Task: estimate the r²SCAN+rVV10 result for InSb$_{2}$Se$_{3}$ (space group P-3m1).
Answer: nearest neighbours (In–Se) 2.67 Å, nearest neighbours (Sb–Se) 2.79 Å and nearest neighbours (Sb–Sb) 2.85 Å

Task: estimate the r2SCAN result for AgCu$_{2}$F$_{5}$ (space group Cmcm).
Answer: nearest neighbours (Cu–F) 1.89 Å and nearest neighbours (Ag–F) 2.36 Å

Task: estimate the r2SCAN result for NiPd$_{2}$Cu$_{6}$ (space group C2/m).
Answer: nearest neighbours (Cu–Cu) 2.51 Å and nearest neighbours (Ni–Pd) 2.56 Å

Task: estimate the r2SCAN result for LaAu$_{2}$InAl (space group P4/nmm).
Answer: nearest neighbours (Au–Al) 2.49 Å, nearest neighbours (Au–In) 2.84 Å and nearest neighbours (La–Au) 3.39 Å